1. monoclinic ScSr2SbO6, temp. 600 K: r2SCAN median mean free path (MFP) of heat-conducting phonons 6.8 nm, median group velocity of heat-carrying phonons 3.0 km/s, median τph (heat carriers) 2.1 ps
2. Hf(0001) (P6_3/mmc)/ZrO2(101) (P4_2/nmc) junction: r²SCAN+rVV10 shortest nearest-neighbour distance across the interface 2.09 Å, interfacial dipole 1.07 eV